{"compound": "Sr7TaO8", "space_group": "Fmm2", "system": "close pair", "method": "OFR2", "remark": "doubtful: it includes the strain energy of another functional's geometry", "interaction energy of the pair (negative for attraction) [eV]": -1.089}
{"compound": "triclinic As14In2Te19", "space_group": "#1", "system": "intermediate pair", "method": "rVV10", "interaction energy of the pair (negative for attraction) [eV]": -0.073}
{"compound": "hexagonal NbNi17", "space_group": "#187", "system": "two solute atoms far from each other", "method": "r2SCAN", "remark": "doubtful: it includes the strain energy of another functional's geometry", "interaction energy of the pair (negative for attraction) [eV]": -0.369}
{"compound": "Ca2Sc2AlZn7", "space_group": "P21", "system": "middle pair", "method": "HSE06", "remark": "doubtful: it includes the strain energy of another functional's geometry", "interaction energy of the pair (negative for attraction) [eV]": -0.027}
{"compound": "NaTi7Al4N4", "space_group": "Pm", "system": "close pair", "method": "HISS", "remark": "doubtful: it includes the strain energy of another functional's geometry", "interaction energy of the pair (negative for attraction) [eV]": 0.048}
{"compound": "monoclinic AgMg7Si4", "space_group": "#8", "system": "intermediate pair", "method": "OFR2", "remark": "doubtful: it includes the strain energy of another functional's geometry", "interaction energy of the pair (negative for attraction) [eV]": 0.557}